DFT results

| formula | space group | case | method | result | experiment |
|---|---|---|---|---|---|
| Sr2Pd3O8 | C2/m | at 600 K | r2SCAN meta-GGA | lattice thermal conductivity 5.9 W/mK; isotopically pure κph 5.9 W/mK; lattice contribution to the thermal conductivity with 100 nm grains 4.1 W/mK; phonon thermal diffusivity 2.1 mm²/s; CV 2.79 MJ/(m³ K); heat-capacity-weighted anharmonic linewidth-to-frequency ratio in percent 1.7 | - |
| BP | P4_2/mnm | - | r2SCAN meta-GGA | CBM effective mass 0.35 m_0 | BP (zincblende, F-43m): electron mass = 0.67 m_e (300 K) |
| CIN | Pmmn | - | evGW@r2SCAN | theoretical min. direct gap 8.352 eV | - |
| Ta8Nb | I4/mmm | - | r2SCAN meta-GGA | ε2 at 0.5 eV excluding the intraband (Drude) term 12; ε2 at 0.75 eV excluding the intraband (Drude) term 6.0; ε2 at 1 eV excluding the intraband (Drude) term 6.0; ε2 at 1.25 eV excluding the intraband (Drude) term 7.3; ε2 at 1.5 eV excluding the intraband (Drude) term 7.3; ε2 at 2 eV excluding the intraband (Drude) term 6.0 | - |